First-principles data

[r2SCAN+D3(BJ)] 1T-TiTe2 [P-3m1]: cell volume (3 atoms) = 80.93 Å³, volume per atom = 26.98 Å³
[PET-OMat-S (machine-learned potential)] NdAlGe [I41md]: unit cell volume = 269.6 Å³, number of formula units Z = 4
[DFT-LDA] Lu2Ba3S6 [I4/mmm]: conventional cell volume = 603.1 Å³, number of atoms in the cell = 22
[SevenNet-l3i5 (machine-learned potential)] SbAl2NAs2 [Imm2]: unit cell volume (12 atoms) = 247.6 Å³
[r2SCAN+rVV10] CrCsP [P2_1/m]: volume of the conventional unit cell = 642.6 Å³, number of atoms in the cell = 18, volume per atom = 35.70 Å³
[DFT (PBEsol)] FeGa2Si [P63/mmc]: unit cell volume = 107.4 Å³, number of formula units Z = 2
[PBE+D3(BJ)] Bi2Sb2S3Te3 [Cm]: unit-cell volume = 570.0 Å³, number of formula units Z = 2
[DFT (PBE)] TaNbAl2 [Fm-3m]: unit cell volume = 268.5 Å³, number of atoms in the cell = 16